Task: estimate the r2SCAN+rVV10 result for Y$_4$SiTe$_3$ (P2/c, #13).
Answer: N(E$_F$) 0.36 per eV per atom

Task: estimate the r2SCAN result for NbNi$_2$Cu (Pmmn, #59).
Answer: cell volume per atom 12.4 A^3/atom

Task: estimate the HSE06 result for Cs$_2$(UO$_2$)$_2$(SO$_4$)$_3$ (P$\bar{4}$2$_1$m, #113).
Answer: calculated smallest direct gap 4.24 eV, calculated band-gap energy (incl. SOC) 4.00 eV and calculated lowest direct energy gap with spin–orbit effects 4.00 eV

Task: estimate the r2SCAN result for theta-Ni2Si (P63/mmc).
Answer: silicon electric field gradient (V$_{zz}$) 3.72 ×10²¹ V/m² and η$_Q$(Si) 0.00